Cs₂Ga₂O₁₀P₂ (space group #2)
functional: r2SCAN+U
net magnetic moment: 0.00 μB per formula unit

BiRb₂H (space group #62)
functional: r²SCAN
magnetic moment: 0.00 μB/formula unit

Sr2FeO3Cl (space group P4/nmm)
functional: HSEsol
remark: not the ground state
magnetic moment: 5.00 μB/formula unit

AlPtNi (space group #189)
functional: r²SCAN
net moment per formula unit: 0.00 μB

Al₂CoIr₂FeSc₂ (space group #115)
functional: GGA-PBEsol
remark: another spin order may be lower
total magnetic moment: 0.59 μB per formula unit

HfBH (space group #63)
functional: r²SCAN
total magnetic moment: 0.00 μB/formula unit

Cu2SeCl (space group I-42d)
functional: HSE06+D3
magnetic moment: 1.0 μB per formula unit

GaNiBaO (space group #129)
functional: r²SCAN
magnetic moment: 0.00 μB per formula unit

MnReF6 (space group C2/m)
functional: r2SCAN+U
magnetic moment: 2.0 μB/formula unit

In₆Ni₄Y (space group #187)
functional: r²SCAN
magnetic moment per formula unit: 0.00 μB

Li2SbBr4 (space group I4/mmm)
functional: r2SCAN+rVV10
remark: the magnetic order is undecided
total magnetic moment per formula unit: 0.18 Bohr magnetons

PaNiP (space group P63/mmc)
functional: r²SCAN
net magnetic moment: 0.00 μB/formula unit

BaMoS3 (space group C2/m)
functional: r²SCAN
total spin moment per formula unit: 0.00 μB

CuCdHgAs2O8 (space group P1)
functional: B3LYP
remark: another spin order may be lower
magnetic moment: 1.00 μB per formula unit

AlPdGd (space group #62)
functional: r²SCAN
remark: other calculations of this phase find no net moment
magnetic moment: 7.3 μB/formula unit

orthorhombic SnZnN₂ (space group #33)
functional: HSE
total spin moment: 0.00 μB/formula unit